First-principles data

α-magnesium, (10-11) facet, Mg termination above Mg by r2SCAN → surface energy 0.71 J m⁻²; vs lab value: Mg (P63/mmc): mean surface energy 0.79 J/m²
spinel CuRh2Se4, (310) facet by r2SCAN+rVV10 → surface energy 1.03 J m⁻²